Calculated properties

Task: estimate the r2SCAN+rVV10 result for SnMgAg2Se4 (I-4, tetragonal).
Answer: elastic constant C16 -0.2 GPa

Q: What does r2SCAN give for Sc3Fe2B2N3 (I4/mmm, tetragonal)?
A: The μ_0M_s is 0.31 T and the spin polarization at the Fermi level is -6 %.

Task: estimate the r2SCAN result for the 119Sn Mössbauer spectrum of LaCdSnH (P4/nmm).
Answer: δ(Sn) relative to CaSnO3 or SnO2 1.94 mm/s, nuclear quadrupole splitting of Sn -0.57 mm/s, tin electric field gradient (V_zz) 6.88 ×10²¹ V/m² and Sn quadrupolar asymmetry parameter η_Q 0.00

Q: What does r2SCAN + SOC give for electrons in K3Na2LiTeO6 (Cc)?
A: The highest power factor normalised by the relaxation time at 300 K is 2.8 ×10¹⁰ W/(m K² s), the highest power factor normalised by the relaxation time at 600 K is 7.7 ×10¹⁰ W/(m K² s) and the highest power factor normalised by the relaxation time at 900 K is 14 ×10¹⁰ W/(m K² s).

Q: What does r2SCAN give for AuPd6Ba2Ge (C2/m, monoclinic)?
A: The DOS at the Fermi level (SOC included) is 0.33 per eV per atom.

Task: estimate the r2SCAN result for V2ZrK2O8 (P-3, trigonal).
Answer: energy offset between the first and second valence bands 0.00 eV

Task: estimate the r2SCAN result for Cu2Mg2Ca3P4 (P-3m1, trigonal) (remark: without LO-TO splitting).
Answer: highest phonon wavenumber at q = 0 (without LO–TO splitting) 365 cm^-1

Q: What does HSE06 give for LaCuSb (P63/mmc)?
A: The calculated E_g is 0.0 eV.

Q: What does r2SCAN give for VRu3 (Pmm2)?
A: The calculated E_g is 0.0 eV.

Q: What does r2SCAN+rVV10 give for cubic aluminum (100) grown on orthorhombic zinc silicon nitride (010) (remark: this method failed a lab check: work of separation)?
A: The work of interfacial separation is 1.85 J m-2.

Q: What does r2SCAN give for Sc3BO6 (Cmc2_1, orthorhombic) (at 300 K)?
A: The lattice heat conductivity is 5.9 W m⁻¹ K⁻¹, the phonon thermal conductivity of the isotopically pure crystal is 6.0 W m⁻¹ K⁻¹, the lattice thermal conductivity including grain-boundary scattering (100 nm grains) is 4.4 W m⁻¹ K⁻¹, the thermal diffusivity due to phonons is 2.1 mm²/s, the constant-volume heat capacity is 2.80 MJ/(m³ K) and the anharmonic phonon linewidth as a percentage of phonon frequency (weighted by heat capacity) is 1.7.

Q: What does r2SCAN+rVV10 give for In2FeTeSe3 (P1, triclinic)?
A: The n(Fe 3d) per atom summed over filled states is 6.4, the DOS-weighted average of E − E_VBM over occupied Fe 3d states is -3.15 eV, the n(In 5s) per atom summed over filled states is 1.1, the DOS-weighted average of E − E_VBM over occupied In 5s states is -6.50 eV, the n(In 5p) per atom summed over filled states is 1.6 and the n(Te 5s) per atom summed over filled states is 1.7.

Q: What does r2SCAN+rVV10 give for Fe(H2PO2)3 (iron(III) hypophosphite) (R-3, rhombohedral)?
A: The elastic constant C11 is 30.4 GPa, the elastic constant C12 is 7.9 GPa, the elastic constant C13 is 13.6 GPa, the elastic constant C33 is 148 GPa, the elastic constant C44 is 23.2 GPa and the elastic constant C14 is -2.3 GPa.

Task: estimate the r2SCAN result for LaAgGa (Imm2).
Answer: hyperbolic bandwidth 0.00 eV and average interband dielectric loss factor ε″ over the 800–2500 nm band 34

Task: estimate the r2SCAN+rVV10 result for SrMgSbI (R-3m).
Answer: atomic volume 36 Å³/atom

Q: What does r2SCAN give for Ti4V3Mn5 (Amm2)?
A: The density of states at the Fermi level is 0.48 per eV per atom.